Calculated properties

r2SCAN meta-GGA predicts that K2PdICl4 [P21/c] has a volume of the unit cell of 961.6 Å³ and a number of atoms in the cell of 32.

DFT (PBEsol) gives ordered Cd0.4Hg0.6S [R3m, No. 160] a unit cell volume (hexagonal axes) of 753.0 Å³, a number of atoms in the cell of 30 and a volume per atom of 25.10 Å³.

r2SCAN meta-GGA gives Mn3Pd4Sn [I4/mmm, No. 139] a cell volume V of 251.0 Å³ and a number of atoms in the cell of 16.

HSE06 hybrid DFT predicts that Cu2GaZn3 [P-4m2, No. 115] has a unit-cell volume of 96.75 Å³ and a number of atoms in the cell of 6.

PET-MAD-S 1.6 (machine-learned potential) predicts that CaCuP [P6_3/mmc, No. 194] has a conventional cell volume (Z = 2) of 109.7 Å³.

DFT-LDA predicts that Ga2GeTe [I-42d, No. 122] has a cell volume V (Z = 4) of 409.0 Å³.

rev-vdW-DF2 gives SrAu2Al2 [I4/mmm, No. 139] a unit cell volume of 215.6 Å³ and a number of atoms in the cell of 10.

r2SCAN meta-GGA predicts that Sc3Ru3RhSn [R-3m, No. 166] has a cell volume (hexagonal axes) of 389.0 Å³, a number of atoms in the cell of 24 and a volume per atom of 16.21 Å³.

r2SCAN meta-GGA gives Zn2CdHg3Te6 [Cm, No. 8] a volume of the unit cell (24 atoms) of 792.3 Å³.

vdW-DF2 gives CsLuRuH6 [F-43m, No. 216] a unit-cell volume of 487.7 Å³ and a number of atoms in the cell of 36.

r²SCAN+rVV10 predicts that RbRuIF5 [P21/m] has a conventional cell volume (Z = 2) of 285.0 Å³.

r²SCAN+U predicts that BaMn(SeO4)2 [R-3, No. 148] has a unit cell volume (hexagonal axes, Z = 3) of 511.9 Å³.

DFT-LDA predicts that CaGa2Se2Te2 [C2, No. 5] has a unit cell volume (Z = 2) of 380.1 Å³.

r2SCAN meta-GGA predicts that WB2 [Pmmn, No. 59] has a unit cell volume of 57.12 Å³ and a number of atoms in the cell of 6.

HSE06 hybrid DFT gives Lu2NS [R3m] a cell volume V (hexagonal axes, 12 atoms) of 198.0 Å³.

DFT-LDA gives SnPbTi2O6 [P4mm, No. 99] (remark: doubtful: it relaxed to a cell whose proportions differ from the given one's by over 8%) a unit cell volume of 122.2 Å³ and a number of atoms in the cell of 10.

PET-OMAD-S (machine-learned potential) gives BaSBr [Immm, No. 71] a unit cell volume (12 atoms) of 409.5 Å³.

PET-OMAD-S (machine-learned potential) gives ordered Ba0.5Sr0.5CuSi [P-6m2, No. 187] a unit cell volume of 553.7 Å³, a number of atoms in the cell of 24 and a volume per atom of 23.07 Å³.

rigid-ion Morse (force field) gives ZnTiO3 [P-1, No. 2] a volume of the unit cell of 140.8 Å³ and a number of formula units Z of 2.

r²SCAN+rVV10 predicts that Pt4Ge3Bi2Te3 [R3, No. 146] has a unit-cell volume (hexagonal axes, Z = 3) of 786.2 Å³.

r2SCAN meta-GGA predicts that Na2GaIO6 [P21/c] has a cell volume V (20 atoms) of 212.0 Å³ and a volume per atom of 10.60 Å³.

DFT (PBEsol) predicts that BaSrCuSi [R3m] has a unit-cell volume (hexagonal axes, Z = 3) of 386.4 Å³.

r2SCAN meta-GGA predicts that YPt3B [Pm-3m, No. 221] has a unit cell volume of 80.30 Å³ and a number of atoms in the cell of 5.

DFT (PBE) gives rock-salt ZrN a unit cell volume (8 atoms) of 97.66 Å³ and a volume per atom of 12.21 Å³.